* GeTe (Pnma): r2SCAN+D4 exfoliation energy 21.3 meV/Å²
* BeHCl (P21/c): r2SCAN+rVV10 exfoliation energy 11.6 meV/Å²
* ThOBr2 (R3m): r2SCAN+rVV10 exfoliation energy 13.7 meV/Å²
* TaOF3 (Cmcm): r2SCAN+rVV10 exfoliation energy 27.9 meV/Å²
* BiScGeTe4 (R3m): r2SCAN+rVV10 exfoliation energy 23.8 meV/Å², exfoliation energy without the dispersion term 9.4 meV/Å²
* MnBrCl (P3m1): r2SCAN+rVV10 exfoliation energy 12.7 meV/Å²